DFT results

According to r²SCAN, the (210) face of SmRhZn (Pnma) (outermost layer Rh, subsurface Sm) has a work function Φ of 3.55 eV. According to r²SCAN, the (001) surface of BaLaZr3Ru2SnSe (P4/nmm) has a work function Φ of 1.78 eV. At the r²SCAN level, the (011) face of Y3Ni2Zn9 (Immm) (spin-paired calculation) shows a work function Φ of 3.96 eV. At the r²SCAN level, the (10-10) face of YPtIn (P-62m) (outermost layer Y, subsurface Pt) shows a work function Φ of 3.52 eV. At the r²SCAN level, the (110) surface of ScRuGe2 (Pbam) (ending in 2 Ge over 2 Sc and ScRu2Ge4) shows a work function Φ of 3.97 eV. At the r²SCAN level, the (103) face of Mn3Ge5 (P-4n2) (outermost layer Ge, subsurface Ge and Ge) shows a work function Φ of 4.72 eV. At the r²SCAN level, the (010) face of samarium nickelate (Pnma) (outermost layer half a layer of O, subsurface Ni) shows a work function Φ of 5.44 eV. At the HSE level, the (001) face of TiPt2Zn2 (C2/m) (d_slab = 13.3 Å) shows a work function Φ of 4.57 eV. According to r²SCAN, the (11-21) face of PrCuCd (P-62m) (outermost layer half a layer of CuCd, subsurface 2 Cu) has a work function Φ of 3.48 eV. According to r²SCAN, the (010) surface of La5NiGa2 (Pbam) (ending in Ga over La) has a work function Φ of 3.02 eV. According to r²SCAN, a (10-10) slab of WCr2 (ca. 8 Å thick, outermost chromium exchanged for vanadium) has a work function Φ of 4.45 eV. According to r²SCAN, the (010) surface of YBCO (Ba2YCu3O7) (ending in Ba2YO3 over Cu3O4) has a work function Φ of 2.28 eV. Experiment gives Ba2YCu3O7 (Pmmm) a work function of 6.1 eV (approximate). According to r²SCAN, the (01-12) face of Ho2Zn17 (R-3m) (outermost layer half a layer of Zn, subsurface Ho) has a work function Φ of 4.14 eV. At the r²SCAN level, the (111) face of CrAl3 (I4/mmm) shows a work function Φ of 4.28 eV. At the r²SCAN level, the (211) face of Ir3Ge7 (Im-3m) shows a work function Φ of 4.71 eV. At the r²SCAN level, a (101) slab of ScTa2Ga4 (~13 Å thick, indexed on the ordered crystal's axes, outermost Ga replaced by Zn) shows a work function Φ of 4.53 eV. At the GGA-PBEsol level, the (100) face of MoPtNi2 (I-4m2) (d_slab = 7.3 Å) shows a work function Φ of 5.09 eV. According to r²SCAN+rVV10, the (101) face of Ba2SrSnO (Imma) (outermost layer Ba2Sn2, subsurface Sr) has a work function Φ of 2.98 eV. According to r²SCAN, the (101) face of GdRu2Ge2 (I4/mmm) (outermost layer Ge, subsurface Ru) has a work function Φ of 4.69 eV. At the r²SCAN level, the (001) face of CaNi2Ge2 (I4/mmm) (outermost layer Ge, subsurface 2 Ni) shows a work function Φ of 4.56 eV. According to r²SCAN+rVV10, the (21-31) face of Li(O2)4 (R-3m) (outermost layer 2 O, subsurface Li) has a work function Φ of 5.14 eV. According to r²SCAN, the (0001) surface of Ti6Sn2P (P-62m) (ending in Ti3Sn2 over Ti3P) has a work function Φ of 4.22 eV. According to r²SCAN, the (102) face of Ni8Al2Si (P4/mmm) has a work function Φ of 4.42 eV. According to rSCAN, an As-for-Se substitution in a sheet of Sn3S4Se2 (16.7% As substitution) (remark: doubtful) has a work function Φ of 6.34 eV. At the r²SCAN level, the (10-14) face of MgCrN2 (R-3m) shows a work function Φ of 3.96 eV. At the GGA-PBEsol level, the (110) face of Ru2Be3Ge (P4/mmm) shows a work function Φ of 4.82 eV. According to vdW-DF2, a (110) slab of LiCaCoH6 (ca. 9 Å thick, outermost hydrogen exchanged for chlorine) has a work function Φ of 4.13 eV. At the r²SCAN level, the (10-11) face of YRh2 (P6_3/mmc) shows a work function Φ of 3.26 eV. According to r²SCAN, the (0001) face of TmPtP (P-6m2) (outermost layer half a layer of Tm, subsurface PtP) has a work function Φ of 2.42 eV. At the GGA-PBEsol level, the (11-20) surface of Sr2NiCu3Si2 (P3m1) (10.2 Å film) shows a work function Φ of 3.53 eV. At the r²SCAN level, the (001) face of Pd3Zn5 (Cmmm) (outermost layer PdZn3, subsurface Pd2Zn2) shows a work function Φ of 4.59 eV. At the r²SCAN level, the (010) face of MgHfZr4N6 (C2/m) shows a work function Φ of 2.03 eV.